Simulation summary

## ordered Mg0.5Cd0.5O (space group R3m)
r2SCAN results
shear modulus G: 29.9 GPa
elastic modulus (E): 82.4 GPa
transverse contraction ratio: 0.38
ρ: 5.02 g/cm³
hydrostatic bulk modulus: 110 GPa
A_U: 2.6

## Ga2In5Y4 (space group P2/m)
r2SCAN results
remark: metallic, and in good metals electrons carry most of the heat
K/G: 2.24
longitudinal wave velocity: 3.84 km/s
transverse speed of sound: 2.03 km/s
average acoustic velocity: 2.27 km/s
θ_D: 232 K
minimum phonon thermal conductivity: 0.52 W/(m·K)

## ZnInGaTeSe3 (space group P1), electrons
HSE06 + SOC results
highest power factor normalised by the relaxation time at 300 K: 2.1 ×10¹⁰ W/(m K² s)
highest power factor normalised by the relaxation time at 600 K: 8.2 ×10¹⁰ W/(m K² s)
highest power factor normalised by the relaxation time at 900 K: 18 ×10¹⁰ W/(m K² s)

## Al4PdYGe2 (space group R-3m)
r2SCAN results
temperature coefficient of resistance (TCR) at 300 K: 0.39 % per K
electrical resistivity at 77 K: 2.2 micro-ohm cm
300 K resistivity of a 8 nm line along the most conductive of the three axes: 34 micro-ohm cm
current-weighted electron mean free path at 300 K: 17 nm
Drude lifetime τ_D at T = 300 K: 19 fs
electronic thermal conductivity κ_e at 300 K estimated using the Wiedemann-Franz law: 39 W/(m·K)

## Mg3SeO6 (space group R-3)
r2SCAN results
F_vib(50 K): 79 meV/atom
F_vib(100 K): 79 meV/atom
F_vib(200 K): 74 meV/atom
F_vib(298 K): 62 meV/atom
F_vib(600 K): -5 meV/atom
F_vib(1000 K): -149 meV/atom

## CuYSi (space group I4_1md)
r2SCAN results
V_zz(Si): 1.02 ×10²¹ V/m²
asymmetry parameter of the electric field gradient at Si: 0.94

## PdF3 (space group P321)
r2SCAN results
bulk modulus K: 26 GPa

## Mn2IrZn2PtAl2 (space group P-4m2)
r2SCAN results
average DOS within approximately ±0.2 eV of the Fermi level: 0.344 states/eV per atom
spin polarization near the Fermi level: -9.93 %
largest single-site spin moment (m_max): 3.767 μB

## amorphous Ge29Sb19Se29Te23
r2SCAN+rVV10 results
remark: a learned potential made the glass
mass density: 5.28 g/cm³

## RuTa2 (space group P-3m1)
revTPSS results
average DOS within approximately ±0.2 eV of the Fermi level: 0.394 states/eV per atom

## W2Nb3B6 (space group Cmmm)
r2SCAN results
nearest-neighbour spacing d(B–B): 1.82 Å
shortest Nb–B distance: 2.36 Å
shortest W–B distance: 2.36 Å

## VAg3Se2S2 (space group Cmm2), (2 0 1) surface plane, V termination above 2 S
r2SCAN+rVV10 results
work function: 4.91 eV

## GaZnTi2 (space group P4/mmm)
r2SCAN results
shear modulus G: 72 GPa

## MgSc2GeP4 (space group Pc)
r2SCAN+rVV10 results
ρ: 3.18 g/cm³
signed distance to the hull of all other phases (positive above): 73 meV/atom
atomization energy per atom: 4.54 eV/atom
density of states at the Fermi level: 0.08 per eV per atom

## BaMo2O11Se2 (space group Cmc2_1)
r2SCAN results
remark: signs depend on the cell's orientation
electro-optic tensor element r33: 12.0 pm/V
electro-optic tensor element r51: 3.22 pm/V
electro-optic tensor element r23: -2.44 pm/V
electro-optic tensor element r42: -1.00 pm/V
electro-optic tensor element r13: -0.41 pm/V

## BaMg2Bi2(0001) grown on Na3P(0001)
r2SCAN+rVV10 results
work of separation: 1.29 J m⁻²
minimum distance across the interface d_min: 2.60 Å
interface dipole (ID): 1.82 eV

## SnAlN (space group Pmn2_1)
r2SCAN+rVV10 results
heat of formation: -0.94 eV/atom

## Cu5LaP3 (space group Cmcm)
r2SCAN results
calculated band gap: 0.00 eV

## HfY2As3 (space group I4/mmm)
r2SCAN results
atomic volume: 22.7 Å^3/atom

## Ni2InSbO6 (space group R3)
r2SCAN+U results
u_rms of Ni along c at 298 K: 0.067 Å
rms vibrational amplitude of nickel in a direction perpendicular to c at 298 K: 0.063 Å
u_rms of In along c at 298 K: 0.065 Å
rms vibrational amplitude of indium in a direction perpendicular to c at 298 K: 0.060 Å
u_rms of Sb along c at 298 K: 0.054 Å
rms vibrational amplitude of antimony in a direction perpendicular to c at 298 K: 0.052 Å

## MnTe (space group Pnma)
r2SCAN+rVV10 results
shortest Mn–Te distance: 2.71 Å

## Mn8Ta3Ti (space group P3m1)
r2SCAN results
magnitude of the Ti spin magnetic moment with spin-orbit coupling: 0.24 μB

## PbLu (space group I4_1/amd), in the UPb lattice
r2SCAN results
calculated band gap: 0.00 eV

## Ru2Y7Te2 (space group Imm2)
r2SCAN results
shear modulus G: 33.4 GPa
elastic modulus (E): 85.6 GPa
transverse contraction ratio: 0.28
ρ: 6.04 g/cm³
hydrostatic bulk modulus: 64.4 GPa
A_U: 0.17